Calculated properties

At the r2SCAN meta-GGA level, SrAg9Bi2 in No. 166 shows an EFG tensor eigenvalue Vzz for Sr of 2.10 ×10²¹ V/m², an electric field gradient asymmetry η at the strontium nucleus of 0.00, a Sr quadrupolar coupling constant CQ (absolute value) of 15.5 MHz, a frequency of the uppermost Sr NQR line of 2.58 MHz, an EFG tensor eigenvalue Vzz for Bi of -24.6 ×10²¹ V/m² and an electric field gradient asymmetry η at the bismuth nucleus of 0.00. According to r2SCAN meta-GGA, YMg3Rh in No. 11 has an EFG tensor eigenvalue Vzz for Y of 8.15 ×10²¹ V/m², an electric field gradient asymmetry η at the yttrium nucleus of 0.11, an EFG tensor eigenvalue Vzz for Rh of 11.1 ×10²¹ V/m² and an electric field gradient asymmetry η at the rhodium nucleus of 0.02.